Calculated properties

We ran HSE on Si on Hf's site next to Sr on Hf's site in monoclinic HfO2 in P21/c (remark: the host may rearrange around Si_Hf–Sr_Hf(0)) and found that its ε(0/-2) − E$_{v}$ is 1.63 eV and its E$_{c}$ − ε(0/-2) is 4.06 eV. When $\mathrm{F_{O}}$ in MgTe$_{2}$O$_{5}$ in Pbcn (8d site (0.19, 0.21, 0.18)) is calculated with HSE, the ε(+1/-1) − E$_{v}$ is 2.09 eV and the E$_{c}$ − ε(+1/-1) is 1.28 eV. We ran r²SCAN with HSE06 band edges on interstitial H in BeTe in F-43m and found that its ε(+1/-1) − E$_{v}$ is 0.94 eV and its E$_{c}$ − ε(+1/-1) is 1.76 eV. We ran r²SCAN with HSE06 band edges on $\mathrm{Ru_{i}}$ in B-Ta$_{2}$O$_{5}$ (remark: further charges may be stable) and found that its ε(+1/0) − E$_{v}$ is 4.04 eV and its E$_{c}$ − ε(+1/0) is 0.65 eV. When In on Cd's site in Cu2CdGeTe4 in I-42m is calculated with DD-RSH-CAM, the ε(+1/0) − E$_{v}$ is 0.79 eV and the E$_{c}$ − ε(+1/0) is 0.02 eV. We ran HSE on $\mathrm{V_{O}}$ in AlGaO$_{3}$ in Pna2$_{1}$ (Wyckoff position 4a (0.15, 0.83, 0.82)) (remark: further charges may be stable) and found that its ε(+2/+1) − E$_{v}$ is 4.11 eV, its E$_{c}$ − ε(+2/+1) is 1.17 eV, its ε(+1/0) − E$_{v}$ is 4.13 eV and its E$_{c}$ − ε(+1/0) is 1.15 eV. We ran HSE on $\mathrm{Be_{B}}$ in aragonite-type PrBO$_{3}$ (remark: further charges may be stable; 4f levels left out) and found that its ε(+1/-1) − E$_{v}$ is 0.87 eV and its E$_{c}$ − ε(+1/-1) is 5.47 eV. We ran r²SCAN with HSE06 band edges on $\mathrm{F_{i}}$ in Al$_{3}$LiCs$_{2}$F$_{12}$ in R-3m and found that its ε(+1/0) − E$_{v}$ is 1.72 eV, its E$_{c}$ − ε(+1/0) is 7.89 eV, its ε(0/-1) − E$_{v}$ is 2.86 eV and its E$_{c}$ − ε(0/-1) is 6.76 eV.